[HSE06 with spin–orbit coupling] C2H6BaN8O4 in #15, valence-band holes (remark: The holes are so heavy that they may hop rather than move in bands, which the calculation assumes): Seebeck coefficient at 600 K and a carrier concentration of 1e+18 cm⁻³ = 777 uV/K, Seebeck coefficient at 600 K and a carrier concentration of 1e+19 cm⁻³ = 578 uV/K, Seebeck coefficient at 600 K and a carrier concentration of 1e+20 cm⁻³ = 380 uV/K, Seebeck coefficient at 600 K and a carrier concentration of 1e+21 cm⁻³ = 182 uV/K
[r2SCAN] YCoBi2 in P4/nmm: DOS within ~0.4 eV of E_F = 0.524 states/eV per atom, spin polarization around the Fermi energy = -21.24 %, maximum spin magnetic moment on a single atom = 1.256 μB
[r2SCAN] CeGdO2Te in #107: separation of the two highest valence bands in the VBM spin channel = 1.17 eV
[PBEsol] CoB in Pnma, -1.6% biaxial strain in the (001) plane: lowest zone-center optical phonon frequency (negative if imaginary) = 223.3 cm-1
[r2SCAN+rVV10] hexagonal hafnium(0001) on top of cubic cadmium fluoride (111) (remark: this method failed a lab check: work of separation): work of interfacial separation = 3.06 J m-2
[r2SCAN+rVV10] Na2PaU2S6 in #12: nearest-neighbour bond length d(Pa–S) = 2.73 Å, nearest-neighbour bond length d(U–S) = 2.79 Å, nearest-neighbour bond length d(Na–S) = 2.90 Å
[r2SCAN+rVV10] BiSn4S7 in #8: B_0 = 38 GPa
[r2SCAN+rVV10] PbIn2PaBr8 in #10: abs(m_spin) on Pa (SOC) = 0.89 μB, net spin magnetisation including spin-orbit coupling = 0.93 μB per formula unit